{"compound": "tetragonal Cu1 Ge2 La1 Mn1", "space_group": "I4̄m2", "method": "r²SCAN + spin-orbit coupling", "MCA constant [MJ/m³]": -0.39, "magneto-crystalline anisotropy energy E_MCA [meV per magnetic atom]": -0.23, "total spin magnetisation (μ₀M_spin) [T]": 0.49}
{"compound": "hexagonal Co6 Ir1 Rh1", "space_group": "P6̄m2", "method": "r²SCAN + spin-orbit coupling", "MCA constant [MJ/m³]": 2.26, "magneto-crystalline anisotropy energy E_MCA [meV per magnetic atom]": 0.22, "μ₀H_a [T]": 3.5, "dimensionless magnetic hardness (κ)": 1.04, "upper limit of the energy product [kJ/m³]": 520, "total spin magnetisation (μ₀M_spin) [T]": 1.62}
{"compound": "CsMnMo2O8", "space_group": "C2/m", "method": "r²SCAN + spin-orbit coupling", "MCA constant [MJ/m³]": 0.65, "magneto-crystalline anisotropy energy E_MCA [meV per magnetic atom]": 0.93}
{"compound": "monoclinic Li4 Mn1 O6 Pb1", "space_group": "C2", "method": "r²SCAN + spin-orbit coupling", "MCA constant [MJ/m³]": 0.075, "magneto-crystalline anisotropy energy E_MCA [meV per magnetic atom]": 0.054}
{"compound": "Zr2Co3Cu", "space_group": "P63/mmc", "method": "r²SCAN + spin-orbit coupling", "MCA constant [MJ/m³]": -0.75, "magneto-crystalline anisotropy energy E_MCA [meV per magnetic atom]": -0.13, "total spin magnetisation (μ₀M_spin) [T]": 0.46}
{"compound": "Cr2IrPt", "space_group": "Pmm2", "method": "r²SCAN + spin-orbit coupling", "MCA constant [MJ/m³]": 9.59, "magneto-crystalline anisotropy energy E_MCA [meV per magnetic atom]": 1.7}
{"compound": "orthorhombic Co5 Cr2 Ir1", "space_group": "Amm2", "method": "r²SCAN + spin-orbit coupling", "MCA constant [MJ/m³]": 1.84, "magneto-crystalline anisotropy energy E_MCA [meV per magnetic atom]": 0.15, "μ₀H_a [T]": 16, "dimensionless magnetic hardness (κ)": 5.25, "upper limit of the energy product [kJ/m³]": 17, "total spin magnetisation (μ₀M_spin) [T]": 0.29}
{"compound": "orthorhombic F2 Na1", "space_group": "Immm", "method": "r²SCAN + spin-orbit coupling", "MCA constant [MJ/m³]": 0.041, "magneto-crystalline anisotropy energy E_MCA [meV per magnetic atom]": 0.0048}
{"compound": "tetragonal Fe1 V7", "space_group": "I4/mmm", "method": "r²SCAN + spin-orbit coupling", "MCA constant [MJ/m³]": -0.12, "magneto-crystalline anisotropy energy E_MCA [meV per magnetic atom]": -0.037}
{"compound": "Fr3Mn2Br7", "space_group": "I4/mmm", "method": "r²SCAN + spin-orbit coupling", "MCA constant [MJ/m³]": -0.0094, "magneto-crystalline anisotropy energy E_MCA [meV per magnetic atom]": -0.012}
{"compound": "trigonal Cl6 K1 Sc1 V1", "space_group": "P3̄1c", "method": "r²SCAN + spin-orbit coupling", "MCA constant [MJ/m³]": 0.0028, "magneto-crystalline anisotropy energy E_MCA [meV per magnetic atom]": 0.0043, "total spin magnetisation (μ₀M_spin) [T]": 0.14}
{"compound": "tetragonal Co2 Nb1 Rh1", "space_group": "P4/mmm", "method": "r²SCAN + spin-orbit coupling", "MCA constant [MJ/m³]": 0.57, "magneto-crystalline anisotropy energy E_MCA [meV per magnetic atom]": 0.092, "μ₀H_a [T]": 3.6, "dimensionless magnetic hardness (κ)": 2.10, "upper limit of the energy product [kJ/m³]": 32, "total spin magnetisation (μ₀M_spin) [T]": 0.40}
{"compound": "tetragonal Co2 Cr1 Rh1", "space_group": "I4̄m2", "method": "r²SCAN + spin-orbit coupling", "MCA constant [MJ/m³]": -0.63, "magneto-crystalline anisotropy energy E_MCA [meV per magnetic atom]": -0.064, "total spin magnetisation (μ₀M_spin) [T]": 0.23}
{"compound": "orthorhombic Mn1 Ti1 V1", "space_group": "Amm2", "method": "r²SCAN + spin-orbit coupling", "MCA constant [MJ/m³]": 0.011, "magneto-crystalline anisotropy energy E_MCA [meV per magnetic atom]": 0.0019, "total spin magnetisation (μ₀M_spin) [T]": 0.18}
{"compound": "monoclinic Cu1 Fe2 Ni2", "space_group": "C2/m", "method": "r²SCAN + spin-orbit coupling", "MCA constant [MJ/m³]": 1.04, "magneto-crystalline anisotropy energy E_MCA [meV per magnetic atom]": 0.092, "μ₀H_a [T]": 1.8, "dimensionless magnetic hardness (κ)": 0.78, "upper limit of the energy product [kJ/m³]": 432, "total spin magnetisation (μ₀M_spin) [T]": 1.47}
{"compound": "rhombohedral Ni3 Pt3 Rh1", "space_group": "R3̄", "method": "r²SCAN + spin-orbit coupling", "MCA constant [MJ/m³]": -3.98, "magneto-crystalline anisotropy energy E_MCA [meV per magnetic atom]": -0.58, "total spin magnetisation (μ₀M_spin) [T]": 0.61}
{"compound": "orthorhombic Cr1 Fe1 V6", "space_group": "Cmmm", "method": "r²SCAN + spin-orbit coupling", "MCA constant [MJ/m³]": 0.035, "magneto-crystalline anisotropy energy E_MCA [meV per magnetic atom]": 0.0055}
{"compound": "tetragonal Fe1 P2 Rh1 Sr1", "space_group": "I4̄m2", "method": "r²SCAN + spin-orbit coupling", "MCA constant [MJ/m³]": 0.36, "magneto-crystalline anisotropy energy E_MCA [meV per magnetic atom]": 0.20}
{"compound": "tetragonal Fe2 Ru1 Ta3", "space_group": "P4/mmm", "method": "r²SCAN + spin-orbit coupling", "MCA constant [MJ/m³]": 4.40, "magneto-crystalline anisotropy energy E_MCA [meV per magnetic atom]": 1.2, "μ₀H_a [T]": 33, "dimensionless magnetic hardness (κ)": 6.92, "upper limit of the energy product [kJ/m³]": 23, "total spin magnetisation (μ₀M_spin) [T]": 0.34}
{"compound": "tetragonal Mg4 Pt5 V1", "space_group": "P4/mmm", "method": "r²SCAN + spin-orbit coupling", "MCA constant [MJ/m³]": -0.95, "magneto-crystalline anisotropy energy E_MCA [meV per magnetic atom]": -0.91}
{"compound": "Ni3Pd4", "space_group": "C2/m", "method": "r²SCAN + spin-orbit coupling", "MCA constant [MJ/m³]": 0.18, "magneto-crystalline anisotropy energy E_MCA [meV per magnetic atom]": 0.035, "μ₀H_a [T]": 0.94, "dimensionless magnetic hardness (κ)": 0.99, "upper limit of the energy product [kJ/m³]": 47, "total spin magnetisation (μ₀M_spin) [T]": 0.48}
{"compound": "trigonal Ba6 Mn2 Na2 O17 Ta2", "space_group": "P3̄m1", "method": "r²SCAN + spin-orbit coupling", "MCA constant [MJ/m³]": -0.018, "magneto-crystalline anisotropy energy E_MCA [meV per magnetic atom]": -0.025, "total spin magnetisation (μ₀M_spin) [T]": 0.11}
{"compound": "orthorhombic C4 La2 Mn1", "space_group": "Ibam", "method": "r²SCAN + spin-orbit coupling", "MCA constant [MJ/m³]": 0.23, "magneto-crystalline anisotropy energy E_MCA [meV per magnetic atom]": 0.15}
{"compound": "orthorhombic Cs1 Fe1 S2", "space_group": "Immm", "method": "r²SCAN + spin-orbit coupling", "MCA constant [MJ/m³]": 0.14, "magneto-crystalline anisotropy energy E_MCA [meV per magnetic atom]": 0.10}
{"compound": "SrMnAs2", "space_group": "P4/nmm", "method": "r²SCAN + spin-orbit coupling", "MCA constant [MJ/m³]": 0.33, "magneto-crystalline anisotropy energy E_MCA [meV per magnetic atom]": 0.19}
{"compound": "rhombohedral Ni2 Se3", "space_group": "R3̄c", "method": "r²SCAN + spin-orbit coupling", "MCA constant [MJ/m³]": 0.075, "magneto-crystalline anisotropy energy E_MCA [meV per magnetic atom]": 0.020}
{"compound": "tetragonal Mn1 Nb1 O6 Sr2", "space_group": "I4/m", "method": "r²SCAN + spin-orbit coupling", "MCA constant [MJ/m³]": 1.06, "magneto-crystalline anisotropy energy E_MCA [meV per magnetic atom]": 0.82}
{"compound": "orthorhombic Ir1 Ni3", "space_group": "Pmmn", "method": "r²SCAN + spin-orbit coupling", "MCA constant [MJ/m³]": 5.68, "magneto-crystalline anisotropy energy E_MCA [meV per magnetic atom]": 0.41, "μ₀H_a [T]": 17, "dimensionless magnetic hardness (κ)": 3.10, "upper limit of the energy product [kJ/m³]": 147, "total spin magnetisation (μ₀M_spin) [T]": 0.86}
{"compound": "monoclinic Cu1 In1 Mn1 Te3", "space_group": "Cm", "method": "r²SCAN + spin-orbit coupling", "MCA constant [MJ/m³]": 0.14, "magneto-crystalline anisotropy energy E_MCA [meV per magnetic atom]": 0.16}
{"compound": "Mg4MnSe5", "space_group": "I-4", "method": "r²SCAN + spin-orbit coupling", "MCA constant [MJ/m³]": 0.0005, "magneto-crystalline anisotropy energy E_MCA [meV per magnetic atom]": 0.0009}
{"compound": "orthorhombic Cr1 Mn1 Ru4", "space_group": "Amm2", "method": "r²SCAN + spin-orbit coupling", "MCA constant [MJ/m³]": 1.14, "magneto-crystalline anisotropy energy E_MCA [meV per magnetic atom]": 0.28}
{"compound": "tetragonal Al2 Mn1 Pd3", "space_group": "P4/mmm", "method": "r²SCAN + spin-orbit coupling", "MCA constant [MJ/m³]": -0.20, "magneto-crystalline anisotropy energy E_MCA [meV per magnetic atom]": -0.11}